LiSr2ScB4O10 (P21/c) by r²SCAN -> unit cell volume (72 atoms) 800.6 Å³, volume per atom 11.12 Å³
Ni (Fd-3m) by r²SCAN (remark: doubtful) -> unit cell volume 267.9 Å³, number of atoms in the cell 24
Pd2RuSi4 (#166) by SG4 -> unit cell volume (hexagonal axes) 318.4 Å³, number of formula units Z 3
Ti5Ni3 (P4/mmm) by GGA-PBEsol -> unit cell volume 111.3 Å³, number of formula units Z 1
B2Co3Ho (#191) by r²SCAN -> unit cell volume 63.83 Å³, number of atoms in the cell 6
CrN3Sr2 (#2) by GGA-PBE -> unit cell volume (Z = 2) 189.8 Å³, volume per atom 15.82 Å³
GdInPt2 (#194) by r²SCAN -> unit cell volume (8 atoms) 163.9 Å³
millerite (NiS) by GGA-PBEsol -> unit cell volume (hexagonal axes, 18 atoms) 237.2 Å³, volume per atom 13.18 Å³
GeO3Si (#38) by GGA-PBE -> unit cell volume 121.8 Å³, number of formula units Z 2
In2Ga2ZnCuO8 (Pm) by GGA-PBEsol -> unit cell volume 163.3 Å³, number of formula units Z 1
N3Na (#140) by LDA -> unit cell volume 184.3 Å³, number of formula units Z 4
AgAsF4 (P4/mmm) by GGA-PBEsol -> unit cell volume 77.55 Å³, number of formula units Z 1
PbBi2Te3Se (Pm) by rev-vdW-DF2 -> unit cell volume 466.6 Å³, number of atoms in the cell 14
In5S7 (#12) by r²SCAN -> unit cell volume (Z = 2) 548.2 Å³
As2Ga2In5Sb5 (#160) by GGA-PBEsol -> unit cell volume (hexagonal axes, 42 atoms) 1304 Å³
CuFeNi4 (#47) by MACE-MPA-0 (machine-learned potential) -> unit cell volume (Z = 1) 67.60 Å³